Fe<sub>3</sub>Co<sub>2</sub>NiSi<sub>2</sub> (P-4m2), temperature: 600; Boltzmann equation in r2SCAN (remark: without scattering by electrons or spins; metallic, and in good metals electrons carry most of the heat; the lattice part leaves out scattering by electrons, so may be too high); mean κ<sub>lat</sub> at T = 600 K obtained by solving the phonon Boltzmann equation with r2SCAN force constants 5.47 W/m-K; lattice thermal conductivity along the least conductive direction at 600 K (BTE, r2SCAN) 5.45 W/m-K; anisotropy factor κ<sub>lat</sub>(max)/κ<sub>lat</sub>(min) at T = 600 K from the BTE with the r2SCAN meta-GGA 1.01